Within PBE+U, LiAgMnF6 (P-3, #147) is found to have a unit cell volume (Z = 2) of 237.6 Å³ and a volume per atom of 13.20 Å³.

Mg4Se3S (R3m, #160) was studied in r²SCAN+rVV10, where its unit-cell volume (hexagonal axes) equals 602.9 Å³, its number of formula units Z equals 3 and its volume per atom equals 25.12 Å³.

Within PET-OMat-S (machine-learned potential), Hf3WO8 (P-4m2, #115) is found to have a cell volume V of 132.1 Å³, a number of atoms in the cell of 12 and a volume per atom of 11.01 Å³.

Within r²SCAN+rVV10, Pb7O(BO3)(CO3)3(OH)3 (P6_3mc, #186) is found to have a cell volume (Z = 2) of 813.6 Å³.

Within PBE, ZrNb (R-3m, #166) is found to have a unit cell volume (hexagonal axes) of 124.3 Å³ and a number of atoms in the cell of 6.

La4AsTe3 (R-3m) was studied in r²SCAN, where its cell volume V (hexagonal axes) equals 793.8 Å³ and its number of atoms in the cell equals 24.

Within PBEsol, Al3InSb3N (R3m, #160) is found to have a volume of the unit cell (hexagonal axes) of 582.2 Å³ and a number of formula units Z of 3.

BeCuAuSiSe4 (I-4, #82) was studied in r²SCAN, where its unit cell volume equals 335.3 Å³, its number of atoms in the cell equals 16 and its volume per atom equals 20.96 Å³.

TiCo3 (I4/mmm, #139) was studied in CHGNet 0.3.0 (machine-learned potential), where its conventional cell volume equals 93.17 Å³, its number of formula units Z equals 2 and its volume per atom equals 11.65 Å³.

Within r²SCAN+U+rVV10, CsKNiI4 (P2_1/m, #11) is found to have a unit cell volume of 576.8 Å³ and a number of formula units Z of 2.

ZnTeO4 (P2/c, #13) was studied in HSE06, where its conventional cell volume equals 134.5 Å³, its number of formula units Z equals 2 and its volume per atom equals 11.21 Å³.

Within PET-MAD-S 1.6 (machine-learned potential), CaZnCu4 (Cmmm) is found to have a unit cell volume of 181.4 Å³ and a number of atoms in the cell of 12.

Ca2SnF8 (C2/m, #12) was studied in r²SCAN, where its cell volume (22 atoms) equals 304.1 Å³.

Within r²SCAN+rVV10, K2YPuSe4 (P2/m, #10) is found to have a unit cell volume (8 atoms) of 234.4 Å³.

Within r²SCAN, Ir4Ru5 (I4/mmm, #139) is found to have a cell volume V (18 atoms) of 250.5 Å³.

Within PET-OMAD-S (machine-learned potential), Hf2TaN3 (C2/m, #12) is found to have a cell volume (12 atoms) of 132.4 Å³.

Sn3GeSi2 (Imm2, #44) was studied in PET-OMAD-S (machine-learned potential), where its volume of the conventional unit cell (Z = 2) equals 328.1 Å³ and its volume per atom equals 27.34 Å³.

ordered Zr0.5Ti0.5PdSi2 (Pm, #6) was studied in PBEsol, where its cell volume equals 121.7 Å³ and its number of atoms in the cell equals 8.

Within PET-MAD-S 1.6 (machine-learned potential), InGa3AsSb3 (P3m1, #156) is found to have a unit cell volume of 231.0 Å³ and a number of formula units Z of 1.

Within AM05, GaAlN2 (R3m, #160) is found to have a conventional cell volume (hexagonal axes) of 131.5 Å³ and a number of formula units Z of 3.

Cu2InAlTe4 (I-4) was studied in PET-OMAD-S (machine-learned potential), where its unit-cell volume equals 453.4 Å³, its number of atoms in the cell equals 16 and its volume per atom equals 28.34 Å³.

CaTiF6 (R-3, #148) was studied in PET-OMat-S (machine-learned potential), where its cell volume (hexagonal axes, 24 atoms) equals 432.9 Å³.

FeB2 (R-3m, #166) was studied in MACE-MPA-0 (machine-learned potential), where its conventional cell volume (hexagonal axes) equals 133.4 Å³ and its number of atoms in the cell equals 18.

Within MACE-MPA-0 (machine-learned potential), Pd2CuSn (Pmm2, #25) is found to have a conventional cell volume (8 atoms) of 127.3 Å³.